DFT results

Cs2TiTe3O12 (R-3m) by DFT-r2SCAN -> unit cell volume (hexagonal axes) 792.2 Å³, number of formula units Z 3
Ta$_3$MoN$_4$ (No. 10) by DFT-PBEsol -> volume of the unit cell 83.13 Å³, number of atoms in the cell 8, volume per atom 10.39 Å³
α-GaN by DFT-r2SCAN -> conventional cell volume 45.48 Å³, number of atoms in the cell 4
In$_2$Te$_2$S (No. 44) by r2SCAN+rVV10 -> unit cell volume (Z = 2) 327.0 Å³
LaNi$_2$P$_2$ (No. 139) by DFT-PBEsol -> cell volume (10 atoms) 149.2 Å³, volume per atom 14.92 Å³
InGaAl2Sb3As (Cm, No. 8) by PET-OMAD-S (machine-learned potential) -> unit cell volume 458.2 Å³, number of formula units Z 2
La$_4$Sb$_3$Bi (No. 139) by DFT-r2SCAN -> cell volume V 571.0 Å³, number of formula units Z 2
GaAl$_2$As$_2$Bi (No. 8) by DFT-PBEsol -> conventional cell volume (12 atoms) 305.7 Å³
ScMo$_2$Al$_4$ (No. 139) by DFT-r2SCAN -> cell volume 230.9 Å³, number of atoms in the cell 14
CdSiCO (No. 156) by DFT-PBEsol -> cell volume V 55.47 Å³, number of atoms in the cell 4
BCT-ZnO by r2SCAN+D3(BJ)-ATM -> unit cell volume (8 atoms) 98.05 Å³
Zn$_{15}$Hf$_{16}$RuO$_{48}$ (No. 1) by DFT-HSE06 -> cell volume V (80 atoms) 934.4 Å³
HgCrO$_4$ (No. 141) by r2SCAN+rVV10 -> conventional cell volume (Z = 4) 319.4 Å³
Sr$_2$GaSiAs (No. 11) by SOGGA11 -> unit cell volume 312.2 Å³, number of atoms in the cell 10
Mg$_3$HgTe$_3$Se (No. 160) by PBEsol+D3 -> unit cell volume (hexagonal axes) 736.1 Å³, number of formula units Z 3
MgCdZn$_2$O$_4$ (No. 156) by DFT-PBEsol -> unit cell volume 103.0 Å³, number of formula units Z 1, volume per atom 12.88 Å³